DFT results

With LDA, we obtain for SrSF6 (C2) (on the lattice of BaSF6) a computed band gap of 4.40 eV.